First-principles data

crystal	space group	functional	result
Ni₃Te₄	C2/m	r2SCAN	worst-axis ρ0λ 18.1 ×10⁻¹⁶ Ω m²
V₂WRh₉	P4/mmm	r2SCAN	worst-axis ρ0λ 10.8 ×10⁻¹⁶ Ω m²
perovskite SrIrO3	Pnma	r2SCAN	worst-axis ρ0λ 27.7 ×10⁻¹⁶ Ω m²; transport spin polarisation -98 %
VRhIr₂	Amm2	r2SCAN	worst-axis ρ0λ 13.9 ×10⁻¹⁶ Ω m²
Y₁₀Sn₃Te₃	P6̄2m	r2SCAN	worst-axis ρ0λ 44.5 ×10⁻¹⁶ Ω m²; transport spin polarisation 52 %
TaNiIr	C2/m	r2SCAN	worst-axis ρ0λ 19.1 ×10⁻¹⁶ Ω m²
La₄Bi₂AsN₂	C2/m	r2SCAN+rVV10	worst-axis ρ0λ 265 ×10⁻¹⁶ Ω m²
Sc₃InSe	P2₁/m	r2SCAN	worst-axis ρ0λ 72.5 ×10⁻¹⁶ Ω m²
Ni₃Pt₂	R3̄m	r2SCAN	worst-axis ρ0λ 15.2 ×10⁻¹⁶ Ω m²; transport spin polarisation 28 %
AgIn₂Ga₂	P4/mbm	r2SCAN	worst-axis ρ0λ 11.5 ×10⁻¹⁶ Ω m²
Mg4RhIrGe2	P-6m2	r2SCAN	worst-axis ρ0λ 114 ×10⁻¹⁶ Ω m²
SrAgF₆	R3̄m	r2SCAN	worst-axis ρ0λ 53.8 ×10⁻¹⁶ Ω m²; transport spin polarisation 100 %